Within r²SCAN, GeO<sub>2</sub> (I-42d, tetragonal) is found to have a vib. free energy (50 K) of 79 meV atom⁻¹, a vib. free energy (100 K) of 77 meV atom⁻¹, a vib. free energy (200 K) of 68 meV atom⁻¹, a vib. free energy (298 K) of 51 meV atom⁻¹, a vib. free energy (600 K) of -32 meV atom⁻¹ and a vib. free energy (1000 K) of -196 meV atom⁻¹.